Calculated properties

Calculations on cubic TiC(100)/rhombohedral CaCN$_2$(11$\bar{2}$0), fit 2 with r2SCAN+rVV10 yield a shortest interfacial contact distance of 2.37 Å and an interface dipole potential of 1.58 eV.

Calculations on GaCu$_2$Fe$_2$ (space group R$\bar{3}$m) with r2SCAN meta-GGA yield a largest atomic magnetic moment of 2.79 μ_B, a saturation magnetisation μ_0M_s of 1.04 T, an unsigned degree of spin polarisation at E$_F$ of 1 % and an energy of the lowest non-ferromagnetic order relative to the ferromagnetic state of 13 meV per magnetic atom.